Simulation summary

r²SCAN predicts that Pt4La2Ge3As (space group P-4m2) has an interband ε2 (3 eV) of 9.5 and an interband ε2 (5 eV) of 8.7.